Computed values

r²SCAN+SOC run on YScAs in P4/nmm, tetragonal finished: cell volume = 133.3 Å³, number of atoms in the cell = 6
PBE+D3 run on B1 cesium chloride finished: unit cell volume = 360.7 Å³, number of formula units Z = 4
DFT (r2SCAN) run on W24Mo7Sn in Fm-3m, cubic finished: volume of the conventional unit cell = 2043 Å³, number of atoms in the cell = 128, volume per atom = 15.96 Å³
CHGNet 0.3.0 (machine-learned potential) run on CoSe (cobalt(II) selenide) in P6_3/mmc, hexagonal (remark: doubtful: it relaxed to a cell whose proportions differ from the given one's by over 8%) finished: unit cell volume = 57.01 Å³, number of formula units Z = 2
r²SCAN+rVV10 run on HfSe2S in P21/m finished: unit cell volume (Z = 2) = 178.3 Å³
DFT (PBEsol) run on BaCaO2 in P4/mmm, tetragonal finished: cell volume = 70.47 Å³, number of formula units Z = 1, volume per atom = 17.62 Å³
r²SCAN+rVV10+SOC run on Sc3ZnAl2 in P4/mmm, tetragonal finished: cell volume V (Z = 1) = 113.0 Å³
r²SCAN+rVV10 run on AgPb2NpS5 in Cmc2_1, orthorhombic finished: unit cell volume = 870.8 Å³, number of formula units Z = 4, volume per atom = 24.19 Å³
DFT (PBEsol) run on Li2ZrN2 (lithium zirconium nitride) in P-3m1, trigonal finished: cell volume (Z = 1) = 49.92 Å³, volume per atom = 9.984 Å³
PET-MAD-S 1.6 (machine-learned potential) run on SrNiS2O in Cmcm finished: unit cell volume = 344.0 Å³, number of formula units Z = 4, volume per atom = 17.20 Å³
DFT (PBEsol) run on VWO5 in Pmc2_1, orthorhombic finished: cell volume V (14 atoms) = 217.7 Å³, volume per atom = 15.55 Å³
DFT (r2SCAN) run on Ti3Mn5P4 in Pm, monoclinic finished: cell volume = 154.1 Å³, number of atoms in the cell = 12
vdW-DF-cx run on Rb2AgSb in Cmcm, orthorhombic finished: unit cell volume (16 atoms) = 586.9 Å³
SevenNet-l3i5+D3(BJ) (machine-learned potential) run on RbLiFBr in R3m, rhombohedral finished: conventional cell volume (hexagonal axes, Z = 3) = 261.0 Å³
DFT (PBEsol) run on cubic strontium titanate in Pm-3m, cubic finished: cell volume = 59.13 Å³, number of atoms in the cell = 5
DFT (LDA) run on Ag3Ga in P-3m1, trigonal finished: volume of the unit cell = 64.74 Å³, number of formula units Z = 1
PET-MAD-S 1.6+D3(BJ) (machine-learned potential) run on YSc2Al2N5 in R3m, rhombohedral finished: unit cell volume (hexagonal axes) = 317.0 Å³, number of atoms in the cell = 30, volume per atom = 10.57 Å³
r²SCAN+D3(BJ) run on TiBr2Cl in P1, triclinic finished: unit cell volume = 211.3 Å³, number of formula units Z = 2
DFT (r2SCAN) run on 2H-silver ferrite in P6_3/mmc, hexagonal finished: unit-cell volume = 98.96 Å³, number of formula units Z = 2
hybrid DFT (HSE06) run on InS4 in I-4, tetragonal finished: unit-cell volume = 784.8 Å³, number of atoms in the cell = 20, volume per atom = 39.24 Å³
DFT (r2SCAN) run on Cr2Te3 in P-31c finished: cell volume V (Z = 4) = 514.8 Å³
r²SCAN+rVV10 run on LiPF6 (lithium hexafluorophosphate) in R-3, rhombohedral finished: cell volume V (hexagonal axes, 144 atoms) = 1872 Å³
PET-MAD-S 1.6 (machine-learned potential) run on YHfC2 in R-3m, rhombohedral finished: unit-cell volume (hexagonal axes) = 171.4 Å³, number of formula units Z = 3, volume per atom = 14.28 Å³
r²SCANh run on Cd2TeS in P3m1, trigonal finished: volume of the unit cell (4 atoms) = 119.9 Å³
MACE-MPA-0 (machine-learned potential) run on BaSrMnSnO6 in P3m1, trigonal finished: unit cell volume (Z = 1) = 151.2 Å³, volume per atom = 15.12 Å³
DFT (r2SCAN) run on Hf4O in Pm-3m, cubic finished: volume of the conventional unit cell = 90.01 Å³, number of formula units Z = 1
HSEsol run on Ca7Zn16GeSb16 in C2/m, monoclinic finished: unit-cell volume = 1966 Å³, number of formula units Z = 2, volume per atom = 24.57 Å³
DFT (r2SCAN) run on MnPd3Ni4 in I4/mmm, tetragonal finished: conventional cell volume = 203.6 Å³, number of atoms in the cell = 16
PET-OMat-S (machine-learned potential) run on ThFe3 in R-3m finished: cell volume V (hexagonal axes) = 567.6 Å³, number of atoms in the cell = 36
DFT (LDA) run on gamma-titanium aluminide finished: cell volume V (Z = 1) = 30.40 Å³
DFT (r2SCAN) run on V2SnC MAX phase finished: unit cell volume (8 atoms) = 108.5 Å³
DFT (LDA) run on Ti5Co in Cmmm, orthorhombic finished: cell volume = 175.0 Å³, number of atoms in the cell = 12